RbMg$_{3}$CdP$_{3}$ in Pmm2, no. 25 / mBEEF / cell volume V (8 atoms) 196.9 Å³
SrCu$_{3}$InO$_{4}$ in Ama2, no. 40 / r2SCAN / volume of the conventional unit cell (Z = 4) 486.1 Å³
GaB2N3 in Cmc21 / HSE06 / volume of the unit cell (24 atoms) 179.5 Å³
Zn$_{2}$Ag$_{3}$ in C2/m, no. 12 / MACE-MPA-0 (machine-learned potential) / cell volume 165.7 Å³ / number of atoms in the cell 10